Computed values

rock-salt KF was studied in SCAN, where its conventional cell volume equals 147.1 Å³ and its number of atoms in the cell equals 8.
Within DFT (r2SCAN), Ga2 Lu1 Zn2 in I4/mmm is found to have a unit cell volume of 173.4 Å³ and a number of atoms in the cell of 10.
Within r2SCAN+rVV10, C20H13I in R-3 is found to have a unit cell volume (hexagonal axes) of 2069 Å³ and a number of atoms in the cell of 204.
Within DFT (PBEsol), Ga2NP in Cm is found to have a unit cell volume (Z = 6) of 367.4 Å³.
Ba2NiPtGe6 in Amm2 was studied in MACE-MPA-0 (machine-learned potential), where its unit-cell volume equals 431.1 Å³, its number of formula units Z equals 2 and its volume per atom equals 21.55 Å³.
Within DFT (PBEsol), NaIO3 in R3m is found to have a cell volume V (hexagonal axes, Z = 3) of 255.1 Å³.
K2PdPt3S6 in R-3m was studied in optB86b-vdW, where its cell volume (hexagonal axes) equals 815.0 Å³ and its number of formula units Z equals 3.
Within HISS, B8 Fe1 Mn1 in P2/m is found to have a cell volume of 69.81 Å³ and a number of formula units Z of 1.
Hf2 O8 Ti1 W1 in Pm was studied in PET-OMat-S (machine-learned potential), where its conventional cell volume equals 145.6 Å³ and its number of formula units Z equals 1.
Fe1 Pd1 Pt1 in P3m1 was studied in PET-OMat-S (machine-learned potential) (remark: not the ground state), where its cell volume equals 43.46 Å³, its number of formula units Z equals 1 and its volume per atom equals 14.49 Å³.
Within DFT (r2SCAN), SrBa2Te3 in P-3m1 is found to have a cell volume V of 251.3 Å³, a number of formula units Z of 1 and a volume per atom of 41.88 Å³.
Ac1 Br1 Te1 in P4/nmm was studied in DFT (r2SCAN), where its volume of the unit cell (6 atoms) equals 201.4 Å³.
ordered AlP0.5Sb0.5 in R3m was studied in PET-OMAD-S (machine-learned potential), where its volume of the conventional unit cell (hexagonal axes) equals 293.7 Å³ and its number of atoms in the cell equals 12.
Ba1 O6 Sn1 Ti2 in Amm2 was studied in RPBE (remark: doubtful: it relaxed to a cell whose proportions differ from the given one's by over 8%), where its cell volume V equals 287.4 Å³, its number of atoms in the cell equals 20 and its volume per atom equals 14.37 Å³.
Ge1 La6 Mg1 in Fm-3m was studied in DFT (PBEsol), where its cell volume V equals 945.0 Å³, its number of formula units Z equals 4 and its volume per atom equals 29.53 Å³.
Within SevenNet-0 (machine-learned potential), Mg1 Se1 Te2 Zn2 in Immm is found to have a volume of the unit cell (12 atoms) of 279.9 Å³.
Within DFT (PBEsol), L10 NbIr is found to have a unit-cell volume (Z = 1) of 31.05 Å³.
Within DFT (r2SCAN), Au3 Nb1 Te4 in Imm2 is found to have a volume of the conventional unit cell (Z = 4) of 913.5 Å³ and a volume per atom of 28.55 Å³.
ordered Sn0.5Si0.5 in Amm2 was studied in GFN1-xTB (tight binding), where its unit cell volume (8 atoms) equals 218.2 Å³.
Co1 Ge1 Pt5 Si5 in Pm was studied in DFT (PBE), where its unit cell volume equals 173.5 Å³ and its number of formula units Z equals 1.
Within DFT (r2SCAN), Ga1 O2 P1 Se2 in P1 is found to have a unit cell volume of 127.9 Å³, a number of atoms in the cell of 6 and a volume per atom of 21.32 Å³.
Within DFT (r2SCAN), Ba2H3I in P-3m1 is found to have a volume of the unit cell of 142.7 Å³, a number of formula units Z of 1 and a volume per atom of 23.78 Å³.
Within DFT (r2SCAN), B1 ZrN is found to have a unit cell volume (8 atoms) of 96.58 Å³.
Within PET-OMat-S (machine-learned potential), C1 N1 Nb2 in P3m1 is found to have a cell volume V of 55.91 Å³, a number of atoms in the cell of 4 and a volume per atom of 13.98 Å³.